Computed values

DFT-PBEsol predicts that Ga_Au (next to 4 In and 4 Sb) in BiIn₃Au₃Sb₂ (space group P3m1) (1 out of 12) (remark: doubtful) has a substitution energy E_sub of 0.7 eV.